First-principles data

[r2SCAN + spin-orbit coupling] RhPS4 in P-1, electrons (remark: The undoped crystal's own electrons and holes change the coefficient by 10 μV/K or more up to 10¹⁸ per cm³ at 900 K, and the second set's often at heavier doping and lower temperature too. Those values hang on the gap, and on giving electrons and holes the same relaxation time. r2SCAN usually makes a gap too narrow. HSE06 gives these bands a gap of 2.11 eV): peak thermoelectric power factor per relaxation time at 300 K = 14 ×10¹⁰ W/(m K² s), peak thermoelectric power factor per relaxation time at 600 K = 27 ×10¹⁰ W/(m K² s), peak thermoelectric power factor per relaxation time at 900 K = 33 ×10¹⁰ W/(m K² s)
[HSE06 + spin-orbit coupling] PdBr2 in C2/c, electrons: peak thermoelectric power factor per relaxation time at 300 K = 10 ×10¹⁰ W/(m K² s), peak thermoelectric power factor per relaxation time at 600 K = 34 ×10¹⁰ W/(m K² s), peak thermoelectric power factor per relaxation time at 900 K = 55 ×10¹⁰ W/(m K² s)
[r2SCAN + spin-orbit coupling] YScO3 in Imma, electrons: maximum power factor divided by relaxation time at 300 K with a Seebeck coefficient magnitude of at least 100 μV/K = 3.6 ×10¹⁰ W/(m K² s), maximum power factor divided by relaxation time at 600 K with a Seebeck coefficient magnitude of at least 100 μV/K = 16 ×10¹⁰ W/(m K² s)
[HSE06 + spin-orbit coupling] AgGaSiO4 in I-4, electrons: peak thermoelectric power factor per relaxation time at 300 K = 2.7 ×10¹⁰ W/(m K² s), peak thermoelectric power factor per relaxation time at 600 K = 7.4 ×10¹⁰ W/(m K² s), peak thermoelectric power factor per relaxation time at 900 K = 13 ×10¹⁰ W/(m K² s)
[r2SCAN + spin-orbit coupling] Ca2CdP2 in Cmc2_1, holes: peak thermoelectric power factor per relaxation time at 300 K = 7.5 ×10¹⁰ W/(m K² s), peak thermoelectric power factor per relaxation time at 600 K = 23 ×10¹⁰ W/(m K² s), peak thermoelectric power factor per relaxation time at 900 K = 39 ×10¹⁰ W/(m K² s)
[HSE06 + spin-orbit coupling] Sn2S3 in P2_1/m, holes: peak thermoelectric power factor per relaxation time at 900 K = 31 ×10¹⁰ W/(m K² s)
[HSE06 + spin-orbit coupling] Ga2SnO4 in Ama2, holes: peak thermoelectric power factor per relaxation time at 300 K = 18 ×10¹⁰ W/(m K² s), peak thermoelectric power factor per relaxation time at 600 K = 25 ×10¹⁰ W/(m K² s), peak thermoelectric power factor per relaxation time at 900 K = 28 ×10¹⁰ W/(m K² s)
[r2SCAN + spin-orbit coupling] Sr2Ta2O7 in Fd-3m, holes: peak thermoelectric power factor per relaxation time at 300 K = 16 ×10¹⁰ W/(m K² s), peak thermoelectric power factor per relaxation time at 600 K = 31 ×10¹⁰ W/(m K² s), peak thermoelectric power factor per relaxation time at 900 K = 36 ×10¹⁰ W/(m K² s)
[HSE06 + spin-orbit coupling] zinc-blende InAs, holes: maximum power factor divided by relaxation time at 300 K with a Seebeck coefficient magnitude of at least 100 μV/K = 5.2 ×10¹⁰ W/(m K² s), maximum power factor divided by relaxation time at 600 K with a Seebeck coefficient magnitude of at least 100 μV/K = 22 ×10¹⁰ W/(m K² s)
[r2SCAN + spin-orbit coupling] Cu2MgSiSe2S2 in C2, electrons: maximum power factor divided by relaxation time at 300 K with a Seebeck coefficient magnitude of at least 100 μV/K = 1.9 ×10¹⁰ W/(m K² s), maximum power factor divided by relaxation time at 600 K with a Seebeck coefficient magnitude of at least 100 μV/K = 5.1 ×10¹⁰ W/(m K² s)
[r2SCAN + spin-orbit coupling] SrCrO4 in I4_1/a, electrons: peak thermoelectric power factor per relaxation time at 300 K = 9.7 ×10¹⁰ W/(m K² s), peak thermoelectric power factor per relaxation time at 600 K = 20 ×10¹⁰ W/(m K² s), peak thermoelectric power factor per relaxation time at 900 K = 24 ×10¹⁰ W/(m K² s)
[r2SCAN + spin-orbit coupling] K2Cd2O3 in P2_1/c, electrons: peak thermoelectric power factor per relaxation time at 300 K = 2.0 ×10¹⁰ W/(m K² s), peak thermoelectric power factor per relaxation time at 600 K = 5.5 ×10¹⁰ W/(m K² s), peak thermoelectric power factor per relaxation time at 900 K = 10 ×10¹⁰ W/(m K² s)
[HSE06 + spin-orbit coupling] SrMgB2O5 in P2_1/c, holes (remark: The holes are so heavy that they may hop rather than move in bands, which the calculation assumes): peak thermoelectric power factor per relaxation time at 600 K = 13 ×10¹⁰ W/(m K² s), peak thermoelectric power factor per relaxation time at 900 K = 14 ×10¹⁰ W/(m K² s)
[HSE06 + spin-orbit coupling] Tl2SnO3 in Pnma, holes: peak thermoelectric power factor per relaxation time at 300 K = 17 ×10¹⁰ W/(m K² s), peak thermoelectric power factor per relaxation time at 600 K = 26 ×10¹⁰ W/(m K² s), peak thermoelectric power factor per relaxation time at 900 K = 32 ×10¹⁰ W/(m K² s)
[HSE06 + spin-orbit coupling] NaBS2 in R-3c, electrons: peak thermoelectric power factor per relaxation time at 300 K = 19 ×10¹⁰ W/(m K² s), peak thermoelectric power factor per relaxation time at 600 K = 24 ×10¹⁰ W/(m K² s), peak thermoelectric power factor per relaxation time at 900 K = 26 ×10¹⁰ W/(m K² s)
[HSE06 + spin-orbit coupling] AgAlP2S6 in C2, holes: peak thermoelectric power factor per relaxation time at 300 K = 14 ×10¹⁰ W/(m K² s), peak thermoelectric power factor per relaxation time at 600 K = 25 ×10¹⁰ W/(m K² s), peak thermoelectric power factor per relaxation time at 900 K = 30 ×10¹⁰ W/(m K² s)
[HSE06 + spin-orbit coupling] SrAg2S2 in P-3m1, electrons: peak thermoelectric power factor per relaxation time at 300 K = 1.8 ×10¹⁰ W/(m K² s), peak thermoelectric power factor per relaxation time at 600 K = 5.0 ×10¹⁰ W/(m K² s), peak thermoelectric power factor per relaxation time at 900 K = 9.0 ×10¹⁰ W/(m K² s)
[r2SCAN + spin-orbit coupling] Mg2ZnTeO6 in R3, electrons: peak thermoelectric power factor per relaxation time at 300 K = 2.5 ×10¹⁰ W/(m K² s), peak thermoelectric power factor per relaxation time at 600 K = 6.9 ×10¹⁰ W/(m K² s), peak thermoelectric power factor per relaxation time at 900 K = 12 ×10¹⁰ W/(m K² s)
[HSE06 + spin-orbit coupling] AlVO4 in P-1, holes (remark: The holes are so heavy that they may hop rather than move in bands, which the calculation assumes): peak thermoelectric power factor per relaxation time at 300 K = 5.7 ×10¹⁰ W/(m K² s)
[HSE06 + spin-orbit coupling] rock-salt ScN in Fm-3m, holes: peak thermoelectric power factor per relaxation time at 300 K = 9.4 ×10¹⁰ W/(m K² s), peak thermoelectric power factor per relaxation time at 600 K = 27 ×10¹⁰ W/(m K² s), peak thermoelectric power factor per relaxation time at 900 K = 48 ×10¹⁰ W/(m K² s)
[HSE06 + spin-orbit coupling] TeO2 in Ima2, electrons: peak thermoelectric power factor per relaxation time at 300 K = 13 ×10¹⁰ W/(m K² s), peak thermoelectric power factor per relaxation time at 600 K = 31 ×10¹⁰ W/(m K² s), peak thermoelectric power factor per relaxation time at 900 K = 49 ×10¹⁰ W/(m K² s)
[HSE06 + spin-orbit coupling] Ba2SnTe3 in C2/c, electrons: peak thermoelectric power factor per relaxation time at 300 K = 18 ×10¹⁰ W/(m K² s), peak thermoelectric power factor per relaxation time at 600 K = 52 ×10¹⁰ W/(m K² s), peak thermoelectric power factor per relaxation time at 900 K = 82 ×10¹⁰ W/(m K² s)
[r2SCAN + spin-orbit coupling] Ag2HgSiSe2S2 in C2, electrons (remark: The undoped crystal's own electrons and holes change the coefficient by 10 μV/K or more up to 10¹⁸ per cm³ at 900 K, and the second set's often at heavier doping and lower temperature too. Those values hang on the gap, and on giving electrons and holes the same relaxation time. r2SCAN usually makes a gap too narrow. HSE06 gives these bands a gap of 1.25 eV): maximum power factor divided by relaxation time at 300 K with a Seebeck coefficient magnitude of at least 100 μV/K = 1.6 ×10¹⁰ W/(m K² s), maximum power factor divided by relaxation time at 600 K with a Seebeck coefficient magnitude of at least 100 μV/K = 4.5 ×10¹⁰ W/(m K² s), maximum power factor divided by relaxation time at 900 K with a Seebeck coefficient magnitude of at least 100 μV/K = 22 ×10¹⁰ W/(m K² s)
[r2SCAN + spin-orbit coupling] Sr4SnSe5 in I4, electrons: peak thermoelectric power factor per relaxation time at 300 K = 52 ×10¹⁰ W/(m K² s), peak thermoelectric power factor per relaxation time at 600 K = 80 ×10¹⁰ W/(m K² s), peak thermoelectric power factor per relaxation time at 900 K = 100 ×10¹⁰ W/(m K² s)